Calculated properties

r2SCAN+rVV10 shifted to the HSE06 gap predicts that UHI2 (space group R3m) has a long-wavelength limit of the optical refractive index n_∞ of 2.34, an optical dielectric constant of 5.47, a refractive index at 589 nm of 2.64, a long-wavelength birefringence of 0.094, a double refraction for 589 nm light of 0.286 and a threshold energy for direct absorption of 1 per micrometer of 2.13 eV.